| Compound | Symmetry | Theory | Cell volume (12 atoms) [Å³] |
|---|---|---|---|
| monoclinic InGa2SbAs2 | Cm, No. 8 | DFT (PBEsol) | 316.4 |